Computed values

formula  space group  method  rms displacement at 298 K (Rb, a) [Å]  rms displacement at 298 K (Rb, b) [Å]  rms displacement at 298 K (Rb, c) [Å]  rms displacement at 298 K (P, a) [Å]  rms displacement at 298 K (P, b) [Å]  rms displacement at 298 K (P, c) [Å]
P2 Rb2 S6  Immm  r²SCAN+rVV10  0.169  0.165  0.171  0.135  0.152  0.127